- trigonal Cd₃Hg₂Se₅ (space group No. 152): r2SCAN+rVV10 magnetic moment 0.00 μB per formula unit
- trigonal Rh₂TaB₂ (space group No. 152): DFT (r2SCAN) magnetic moment per formula unit 0.00 μB